At the r2SCAN with HSE06 band edges level, Zr_La in cubic La2BaO4 [Fd-3m] (under the most favorable growth conditions for the defect) (remark: further charges may be stable) shows a formation energy at the VBM for charge state +1 of -2.80 eV.